TiPtAg [I4mm] by RPA@PBEsol (remark: doubtful: it includes the strain energy of another functional's geometry) -> formation enthalpy -0.53 eV atom⁻¹
B6 Ca1 N4 O4 [C2/c] by HSE06 -> theoretical min. direct gap 6.09 eV, density ρ 2.48 g/cm^3, formation energy with respect to competing phases 30 meV/atom
HfSiO$_{4}$(100)/ZrSiO$_{4}$(100) by r²SCAN+rVV10 -> work of separation (WoS) 2.67 J m⁻², minimum atom–atom distance between film and substrate 2.11 Å, interface dipole Δ 0.0359 eV
Hg1 S8 Sb4 [C2/c] by vdW-DF2 -> unit cell dimension a 22.661 Å, b-axis lattice constant 4.329 Å, unit-cell parameter c 31.669 Å, unit cell parameter beta 104.81 °
cubic Sc2O3 [Ia-3], interstitial Mg by r²SCAN with HSE06 band edges (remark: further charges may be stable) -> full width at half maximum of the emission band at 300 K for hole capture at charge +1 0.65 eV
Mo-Co-Pt compound Mo$_{3}$Co$_{3}$Pt$_{2}$ [Pmm2] by HSE06 -> net magnetic moment μ 0.88 μ_B/atom
Ag1 Bi1 Ge2 S6 [C2/c] by r2SCAN -> 44 component of the elastic stiffness tensor in Voigt notation 15.2 GPa, 55 component of the elastic stiffness tensor in Voigt notation 10.9 GPa, 66 component of the elastic stiffness tensor in Voigt notation 19.0 GPa, 15 component of the elastic stiffness tensor in Voigt notation 6.3 GPa, 25 component of the elastic stiffness tensor in Voigt notation 1.7 GPa, 35 component of the elastic stiffness tensor in Voigt notation 5.1 GPa
Zn2Ga2Al3 [C2/m] by r2SCAN -> CIELAB lightness 95, redness (a*) 0.00, yellowness (b*) -1, C*$_{ab}$ 1
C$_{2}$H$_{8}$MnN$_{10}$ [P2$_{1}$] by r²SCAN+rVV10 -> 44 component of the elastic stiffness tensor in Voigt notation 6.3 GPa, 55 component of the elastic stiffness tensor in Voigt notation 8.7 GPa, 66 component of the elastic stiffness tensor in Voigt notation 9.5 GPa, 15 component of the elastic stiffness tensor in Voigt notation -1.3 GPa, 25 component of the elastic stiffness tensor in Voigt notation -0.7 GPa, 35 component of the elastic stiffness tensor in Voigt notation 2.2 GPa
DyCo(CN)6 [P63/mmc] by r2SCAN -> CBM effective mass 2.00 m_0
Co-Pd-Au compound CoPd$_{4}$Au [Pmmm] by r2SCAN -> reflectivity at 450 nm 61 %, reflectivity at 550 nm 66 %, reflectivity at 633 nm 69 %, reflectivity at 650 nm 69 %
InP/In$_{0.4375}$Al$_{0.5625}$As$_{0.625}$P$_{0.375}$ heterojunction, pseudomorphic on InP(001) by HSE06 + SOC -> conduction band offset E$_{c}$(second layer) − E$_{c}$(first layer) 0.460 eV, valence band offset E$_{v}$(first layer) − E$_{v}$(second layer) -0.079 eV, theoretical E$_{g}$(first layer) 1.384 eV, theoretical E$_{g}$(second layer) 1.765 eV
silver zinc indium telluride (AgZnInTe$_{3}$) [Cm] by r²SCAN+rVV10 -> shear modulus G 16 GPa, tensile modulus 44 GPa
magnesium aluminum telluride (MgAl$_{2}$Te$_{4}$) [R$\bar{3}$m] by r²SCAN+rVV10 -> minimum Al–Te interatomic distance 2.52 Å, minimum Mg–Te interatomic distance 2.89 Å
Sc-Pd-Zn compound ScPd$_{2}$Zn$_{2}$ [C2/m], (110) slab, outermost layer half a plane of Sc, subsurface Zn by r2SCAN -> perpendicular relaxation of the outermost scandium atoms away from the slab's central plane -0.25 Å
iron aluminum silicide (Fe$_{8}$Al$_{18}$Si$_{5}$) [R$\bar{3}$] by r2SCAN -> bulk modulus B$_{0}$ 143 GPa